Task: estimate the r²SCAN+D3(BJ) result for Hf2TiSe4Te2 (Cm).
Answer: volume of the conventional unit cell 470.2 Å³ and number of formula units Z 2